crystal	space group	functional	unit cell volume [Å³]	number of formula units Z
GeWSe4	No. 10	DFT-LDA	129.9	1